r2SCAN+rVV10 predicts that HgS4Te2Zn5 [#8] has a volume of the unit cell (Z = 2) of 554.1 Å³.